Calculated properties

Mo2 O7 Zn1 [P21], Mo antisite on the Zn site (Mo_Zn) by HSE06 => (0/1+) defect level above the top of the valence band 3.93 eV, (0/1+) defect level below the bottom of the conduction band 0.93 eV, (1−/0) defect level above the top of the valence band 4.24 eV, (1−/0) defect level below the bottom of the conduction band 0.61 eV
CdInPS [R3m], P vacancy by DD-RSH-CAM (remark: further charges may be stable) => (1+/3+) defect level above the top of the valence band 0.49 eV, (1+/3+) defect level below the bottom of the conduction band 1.29 eV, (0/1+) defect level above the top of the valence band 1.34 eV, (0/1+) defect level below the bottom of the conduction band 0.45 eV, (1−/0) defect level above the top of the valence band 1.51 eV, (1−/0) defect level below the bottom of the conduction band 0.27 eV
2H-MoS2 [P63/mmc], F on S's site next to a vacancy of S by r2SCAN => (1−/0) defect level above the top of the valence band 0.75 eV
monoclinic zirconia [P21/c], Ti dopant on a Zr site paired with a vacancy on the O sublattice (Ti_Zr–V_O) by HSE06 => (1−/0) defect level above the top of the valence band 4.42 eV, (1−/0) defect level below the bottom of the conduction band 0.79 eV
rhombohedral lanthanum gallate, H interstitial (H_i) by r²SCAN with HSE06 band edges => (1−/1+) defect level above the top of the valence band 4.09 eV, (1−/1+) defect level below the bottom of the conduction band 1.38 eV
bismuth selenide (Bi2Se3) [C2/m], Br dopant on a Se site (Br_Se), site multiplicity 4, Wyckoff letter i, coordinates 0.43, 0, 0.14 by r²SCAN+rVV10 with HSE06 band edges => (0/1+) defect level above the top of the valence band 0.84 eV, (0/1+) defect level below the bottom of the conduction band 0.00 eV
amorphous La40O60, Y dopant on a La site (Y_La), mean across sites by HSE06 (remark: this method failed its lab check; a learned potential made the glass; the carrier often lies away from the defect) => (1−/0) defect level above the top of the valence band 4.21 eV, (1−/0) defect level below the bottom of the conduction band 0.54 eV
wurtzite CdS [P63mc], S on Cd's site by r²SCAN+rVV10 with HSE06 band edges => (1+/2+) defect level above the top of the valence band 0.12 eV, (1+/2+) defect level below the bottom of the conduction band 2.11 eV, (0/1+) defect level above the top of the valence band 0.68 eV, (0/1+) defect level below the bottom of the conduction band 1.55 eV, (1−/0) defect level above the top of the valence band 1.82 eV, (1−/0) defect level below the bottom of the conduction band 0.41 eV